[r2SCAN meta-GGA] LaTiAl2O6 [P4/mmm]: density = 5.560 g/cm³, mean distance to the nearest neighbour = 1.975 Å, lattice constant a = 3.709 Å, lattice constant c = 7.309 Å, mean distance from the Ti site to its 12 nearest neighbours = 2.563 Å
[r2SCAN meta-GGA] Al2Ni3Nb [No. 123]: volume = 12.5 Å³ per atom
[r2SCAN meta-GGA] Ag on amorphous SiO2 (remark: a learned potential made the glass): effective work function = 3.985 eV, work function of the parted electrode = 4.031 eV, unrelaxed work of separation = 0.238 J/m²
[PET-MAD-S 1.6 (machine-learned potential)] SnSc2MgN4 [No. 25]: lowest optical phonon at the zone centre (negative if imaginary) = 92.95 cm⁻¹
[r²SCAN with HSE06 band edges] RhGa/4H-SiC(000-1) contact (remark: this method failed its lab check): electron barrier = 1.71 eV, hole barrier = 1.43 eV
[HSE06+SOC] Sr3MgTa2O9 [P-3m1], holes: highest power factor over relaxation time (300 K) = 32 ×10¹⁰ W/(m K² s), highest power factor over relaxation time (600 K) = 61 ×10¹⁰ W/(m K² s), highest power factor over relaxation time (900 K) = 75 ×10¹⁰ W/(m K² s)
[r²SCAN+rVV10] PuTl2TeSe4 [No. 10]: sizes of spin moments (with spin-orbit coupling, Pu) = 4.11 μB, net spin moment (with spin-orbit coupling) = 4.05 μB per formula unit
[r2SCAN meta-GGA] BaCuAl2 [R-3m]: net magnetic moment = 0.19 μB per atom
[r2SCAN meta-GGA] Zr3SiO8 [No. 121], (100) surface plane: surface energy = 1.50 J/m²
[r²SCAN shifted to the HSE06 gap] TaPaNa2N4 [No. 10]: calculated onset above band gap = 0.91 eV, onset of direct absorption at 10 per μm = 3.19 eV, direct absorption at 589 nm = 0.00 per μm, efficiency of an ideal solar cell 0.5 μm thick by direct absorption = 5.3 %
[r2SCAN meta-GGA] Bi2Si3O9 [No. 176], at 2 GPa: volume = 13.4 Å³ per atom
[r2SCAN meta-GGA] Sr2OCN2 [No. 166]: quadrupole coupling size (N) = 0.775 MHz, highest NQR line (N) = 0.581 MHz